Simulation summary

MnFeIr2 [I-4m2] was studied in PBEsol (remark: doubtful), where its stiffness matrix element C12 equals 226.2 GPa, its stiffness matrix element C13 equals 173.9 GPa, its stiffness matrix element C33 equals 439.5 GPa, its stiffness matrix element C44 equals 211.3 GPa, its maximum local spin moment equals 2.173 Bohr magnetons and its Hill-averaged Poisson ratio equals 0.238. Within PBEsol, rock-salt SrO (remark: doubtful) is found to have a stiffness matrix element C12 of 47.96 GPa, a Hill-averaged Poisson ratio of 0.238 and a longitudinal acoustic velocity (polycrystalline average) of 5.835 km/s. In the lab, it shows a C12 of 43.5 GPa (rock salt, single crystal), a Poisson's ratio of 0.21 (cubic, polycrystal, 293 K) and a longitudinal speed of sound of 5.771 km/s (rock salt, single crystal, 298 K, Hill average from single-crystal constants, ultrasonic pulse).